* Hf2NiV3 in R-3m: vdW-DF2 conventional cell volume (hexagonal axes, 18 atoms) 297.1 Å³
* Sc in Fm-3m: PET-OMat-S (machine-learned potential) conventional cell volume (4 atoms) 98.63 Å³, volume per atom 24.66 Å³
* CoO5Tc in C2/c: r²SCAN+U conventional cell volume (28 atoms) 418.3 Å³
* L12 Co3Pt: EAM (force field) conventional cell volume 47.44 Å³, number of formula units Z 1
* CoRh2Te4 in Fd-3m: PBE conventional cell volume 1287 Å³, number of atoms in the cell 56
* Cd2GaMg5 in I4/mcm: r²SCAN conventional cell volume (Z = 4) 673.9 Å³
* Pb3Se4Sn2Te in R3m: HSE03 conventional cell volume (hexagonal axes, Z = 3) 886.3 Å³
* Ag2CoO2S2Sr2 in I4/mmm: MACE-MPA-0 (machine-learned potential) conventional cell volume 318.0 Å³, number of atoms in the cell 18
* Br6ReTl2 in C2/m: r²SCAN+rVV10 (remark: not the ground state) conventional cell volume 545.9 Å³, number of atoms in the cell 18, volume per atom 30.33 Å³
* HfNb5N6 in P-31m: PBE conventional cell volume (12 atoms) 133.6 Å³
* Sc2ZrGa in Pmma: r²SCAN conventional cell volume 170.2 Å³, number of formula units Z 2
* Al2As3Ga in P3m1: GFN1-xTB (tight binding) conventional cell volume (Z = 1) 134.6 Å³
* AgCdCuGeSe4 in I-4: r²SCAN+rVV10 conventional cell volume 388.5 Å³, number of formula units Z 2
* MgN2Ti in R-3m: r²SCAN+rVV10 conventional cell volume (hexagonal axes, Z = 3) 116.6 Å³
* Heusler AlPd2Zr: PBEsol conventional cell volume (Z = 4) 260.3 Å³
* IrTeY2 in R-3m: r²SCAN+rVV10 conventional cell volume (hexagonal axes) 314.3 Å³, number of atoms in the cell 12
* As2HgSn in I-42d: PET-OMat-S (machine-learned potential) conventional cell volume (16 atoms) 477.8 Å³
* yuanjiangite (AuSn): r²SCAN-L conventional cell volume (Z = 2) 94.76 Å³, volume per atom 23.69 Å³
* As2CuSn in I-42d: r²SCAN conventional cell volume 381.1 Å³, number of formula units Z 4, volume per atom 23.82 Å³
* chalcopyrite CuInSe2: r²SCAN conventional cell volume 393.2 Å³, number of atoms in the cell 16
* HfLaO6Ta in P312: r²SCANh conventional cell volume (Z = 1) 128.5 Å³, volume per atom 14.28 Å³
* wurtzite AsGa: r²SCAN+rVV10 conventional cell volume 90.00 Å³, number of atoms in the cell 4
* Al4CoNiRu2 in P4mm: r²SCAN conventional cell volume 99.64 Å³, number of formula units Z 1, volume per atom 12.45 Å³
* cubic InN: PBEsol conventional cell volume (Z = 4) 124.0 Å³
* K3Ag2AuAs2 in P21/m: PET-OMat-S (machine-learned potential) conventional cell volume (16 atoms) 463.9 Å³
* C4H14CoN2O6P2 in C2/c: r²SCAN+rVV10 conventional cell volume (Z = 4) 1063 Å³
* In4Pd15Tm in P4/mmm: r²SCAN conventional cell volume (Z = 1) 323.2 Å³
* Pt7Ti in I4/mmm: GFN1-xTB (tight binding) conventional cell volume (Z = 2) 268.8 Å³
* CuTiSn in P63mc: LDA conventional cell volume (Z = 2) 95.09 Å³
* KCuPdSe5 in P21/m: r²SCAN conventional cell volume 398.7 Å³, number of formula units Z 2
* Cd3HgS4Sn4 in Cm: PBEsol conventional cell volume 580.1 Å³, number of atoms in the cell 24, volume per atom 24.17 Å³
* BrClLiNa in R3m: PBE+D3 conventional cell volume (hexagonal axes, 12 atoms) 255.4 Å³